DFT results

polydymite (Ni<sub>3</sub>S<sub>4</sub>) by r2SCAN → spin-wave bandwidth 360 meV